{"compound": "beryllium zinc sulfide BeZnS2", "space_group": "Cm", "system": "(010) surface, 5.4 Å slab", "method": "BEEF-vdW", "computed band gap [eV]": 2.7}
{"compound": "Cd2PbSSe2", "space_group": "Imm2", "method": "HSE06 hybrid DFT", "computed band gap [eV]": 1.7}